Simulation summary

CuTa [P$\bar{6}$m2, No. 187] / GGA-PBEsol / unit cell volume (2 atoms): 29.93 Å³ / volume per atom: 14.97 Å³
CeTe$_{3}$ (cerium tritelluride) [Cmcm, No. 63] / RPBE (remark: it relaxed far from the starting structure) / unit cell volume (Z = 4): 607.5 Å³ / volume per atom: 37.97 Å³
NbHfCaNaO$_{6}$ [F$\bar{4}$3m, No. 216] / MACE-MPA-0 (machine-learned potential) / unit cell volume (Z = 4): 534.6 Å³ / volume per atom: 13.37 Å³
CsCl-type iron monosilicide / MS2 / unit cell volume: 20.67 Å³ / number of formula units Z: 1
Pt$_{2}$S$_{3}$Se [P3m1, No. 156] / PBE+D3(BJ) / unit cell volume (6 atoms): 114.6 Å³ / volume per atom: 19.10 Å³
LuLiS$_{2}$ [R$\bar{3}$m, No. 166] / HSE / unit cell volume (hexagonal axes, 12 atoms): 233.5 Å³ / volume per atom: 19.46 Å³
Pb$_{2}$Ca$_{3}$Sr [I$\bar{4}$2d, No. 122] / r²SCAN / unit cell volume (24 atoms): 917.5 Å³
Mg$_{2}$CuP$_{2}$N$_{5}$ [Cmc2$_{1}$, No. 36] / r²SCAN / unit cell volume (Z = 4): 434.0 Å³
Cu$_{3}$Pt$_{2}$Ir [Pmmm, No. 47] / GGA-PBEsol / unit cell volume: 79.24 Å³ / number of atoms in the cell: 6
Rh$_{9}$FeTa$_{2}$ [P4/mmm, No. 123] / r²SCAN / unit cell volume (12 atoms): 169.7 Å³
ZnGa2Te2Se2 [C2] / HSE / unit cell volume: 389.1 Å³ / number of formula units Z: 2
PdMn$_{2}$Nb$_{3}$ [P4/mmm, No. 123] / r²SCAN / unit cell volume: 90.01 Å³ / number of formula units Z: 1 / volume per atom: 15.00 Å³
WMoSi$_{2}$Ge$_{2}$ [Cmmm, No. 65] / r²SCAN / unit cell volume: 170.9 Å³ / number of atoms in the cell: 12
hexagonal CsRuO3 [#194] / r²SCAN / unit cell volume: 180.8 Å³ / number of formula units Z: 2
SnHf$_{2}$ [I4/mmm, No. 139] / GGA-PBEsol / unit cell volume (Z = 2): 126.9 Å³
Au$_{2}$Sr$_{3}$BaO$_{4}$I$_{2}$ [Cm, No. 8] / r²SCAN / unit cell volume: 619.3 Å³ / number of formula units Z: 2 / volume per atom: 25.80 Å³
Cu$_{2}$ScGeSi [I4mm, No. 107] / r²SCAN / unit cell volume (Z = 2): 150.4 Å³
Ir$_{3}$Cr [Pm$\bar{3}$m, No. 221] / AM05 / unit cell volume (4 atoms): 53.49 Å³
CdZnC$_{2}$O$_{6}$ [R$\bar{3}$, No. 148] / PBE+D3(BJ) / unit cell volume (hexagonal axes): 318.2 Å³ / number of formula units Z: 3 / volume per atom: 10.61 Å³
Ta12Ir3Rh [Fm-3] / PET-OMat-S (machine-learned potential) / unit cell volume (Z = 4): 1104 Å³
CuBi$_{3}$SiSe$_{7}$ [P6$_{3}$, No. 173] / PET-MAD-S 1.6+D3(BJ) (machine-learned potential) / unit cell volume: 604.9 Å³ / number of atoms in the cell: 24
GaAlB$_{4}$ [C2/m, No. 12] / SevenNet-l3i5 (machine-learned potential) / unit cell volume: 434.1 Å³ / number of formula units Z: 8 / volume per atom: 9.044 Å³
Ag$_{3}$PS$_{4}$ (silver thiophosphate) [Pmn2$_{1}$, No. 31] / r²SCAN / unit cell volume: 343.7 Å³ / number of atoms in the cell: 16
CoMnB [Amm2, No. 38] / r²SCAN / unit cell volume: 115.4 Å³ / number of formula units Z: 4